Computed values

Q: What does r2SCAN meta-GGA give for K2OsO2Cl4 (I4/mmm)?
A: The distance to the convex hull is 14 meV per atom, the cohesive energy of the solid is 3.78 eV per atom, the density ρ is 3.44 g/cm³ and the SOC-corrected formation energy is -1.485 eV per atom.
In experiments on it, the density is 3.42 g/cm³.

Q: What does r2SCAN meta-GGA give for BiMg8RhSn14O40 (Pm)?
A: The net spin moment is 0.00 μ_B/atom.